Simulation summary

r²SCAN predicts that intermetallic TiRh2Zn (P4/mmm, No. 123) has a R(450 nm) of 49 %, a R(550 nm) of 50 %, a R(633 nm) of 54 % and a R(650 nm) of 54 %. r²SCAN predicts that the strontium iridium germanide SrIr2Ge2 (I4/mmm, No. 139) has a R(450 nm) of 41 %, a R(550 nm) of 40 %, a R(633 nm) of 44 % and a R(650 nm) of 46 %. r²SCAN gives intermetallic Pd8Ga2Sn (Immm, No. 71) a R(450 nm) of 60 %, a R(550 nm) of 64 %, a R(633 nm) of 63 % and a R(650 nm) of 63 %. r²SCAN predicts that Y2PtAl3 (R-3m) has a R(450 nm) of 48 %, a R(550 nm) of 57 %, a R(633 nm) of 61 % and a R(650 nm) of 62 %. r²SCAN predicts that intermetallic NiCu12Au3 (P4/mmm, No. 123) has a R(450 nm) of 57 %, a R(550 nm) of 66 %, a R(633 nm) of 71 % and a R(650 nm) of 71 %. r²SCAN gives the rhodium manganese silicide Rh2MnSi (P4/mmm, No. 123) a R(450 nm) of 40 %, a R(550 nm) of 42 %, a R(633 nm) of 45 % and a R(650 nm) of 46 %. r²SCAN gives the cesium yttrium zinc fluoride Cs2YZn3F12 (R-3m, No. 166) a R(450 nm) of 2 %, a R(550 nm) of 2 %, a R(633 nm) of 3 % and a R(650 nm) of 2 %. r²SCAN gives intermetallic Pd4Cu3Zn2 (P-3m1, No. 164) a R(450 nm) of 55 %, a R(550 nm) of 61 %, a R(633 nm) of 67 % and a R(650 nm) of 68 %. r²SCAN predicts that Sc4Rh2AuIn (R-3m) has a R(450 nm) of 36 %, a R(550 nm) of 32 %, a R(633 nm) of 36 % and a R(650 nm) of 39 %. r²SCAN gives intermetallic Sc4Au5In (P4/mmm, No. 123) a R(450 nm) of 42 %, a R(550 nm) of 49 %, a R(633 nm) of 55 % and a R(650 nm) of 57 %. r²SCAN gives intermetallic Ti5WRh4 (P4/mmm, No. 123) a R(450 nm) of 46 %, a R(550 nm) of 50 %, a R(633 nm) of 53 % and a R(650 nm) of 54 %. r²SCAN predicts that intermetallic Sr2ZnGa4Al3 (P-4m2, No. 115) has a R(450 nm) of 60 %, a R(550 nm) of 58 %, a R(633 nm) of 54 % and a R(650 nm) of 53 %. r²SCAN gives the yttrium cobalt germanide Y3CoGe7 (Amm2, No. 38) a R(450 nm) of 57 %, a R(550 nm) of 57 %, a R(633 nm) of 59 % and a R(650 nm) of 59 %. r²SCAN predicts that Mg2Ni2Ga3 (C2/m) has a R(450 nm) of 51 %, a R(550 nm) of 57 %, a R(633 nm) of 56 % and a R(650 nm) of 56 %. r²SCAN gives intermetallic Y4MgGa3 (P4/mmm, No. 123) a R(450 nm) of 58 %, a R(550 nm) of 60 %, a R(633 nm) of 59 % and a R(650 nm) of 59 %. r²SCAN predicts that intermetallic SrY4Au5 (P4/mmm, No. 123) has a R(450 nm) of 29 %, a R(550 nm) of 41 %, a R(633 nm) of 54 % and a R(650 nm) of 57 %.